Calculated properties

According to r²SCAN, Ba3Ag [Cmcm] has an energy above hull of 9 meV/atom, a cohesive energy of 2.37 eV/atom and a density of 4.29 g/cm³.
At the HSE level, YAlCO [P63mc] shows a calculated least direct gap of 3.11 eV.
According to r2SCAN+SOC, Al substituting for Ga (12-fold site) in AgGa6 [P4/mmm] (1 in 24) has a substitution energy of -0.14 eV.
As measured, Cu2HgSiTe4 (I-42m) has a density of 6.5416 g/cm³ (tetragonal, calculated from X-ray cell). According to HSE06+D3, Cu2HgSiTe4 [I-42m] has a calculated least direct gap of 1.01 eV, a density of 6.73 g/cm³ and an energy above competing phases of -16 meV/atom.